According to PBEsol, ScIn2N3 in P3m1 has a conventional cell volume of 90.26 Å³, a number of formula units Z of 1 and a volume per atom of 15.04 Å³.
At the r2SCAN level, TiCu3 in Fm-3m shows a unit-cell volume of 201.6 Å³, a number of atoms in the cell of 16 and a volume per atom of 12.60 Å³.
At the PBEsol level, La4PdZn in P4/mcc shows a unit cell volume (12 atoms) of 330.5 Å³.
According to r2SCAN, antiperovskite Ni₃MgC (remark: doubtful: the cells may be in different spin or electronic states, so their differences needn't come from the stated change) has a cell volume V (5 atoms) of 54.14 Å³.
According to r2SCAN, Y₂Zn₄AlGa₃ in No. 21 has a volume of the unit cell (20 atoms) of 358.7 Å³.
According to r2SCAN, TaNbCN in No. 160 has a volume of the unit cell (hexagonal axes, Z = 3) of 132.4 Å³ and a volume per atom of 11.03 Å³.
At the r2SCAN level, BaMnAgAs₂ in No. 119 shows a unit cell volume (10 atoms) of 238.2 Å³ and a volume per atom of 23.82 Å³.
According to r2SCAN, ScPt₅Si in No. 123 has a unit cell volume (Z = 1) of 109.5 Å³.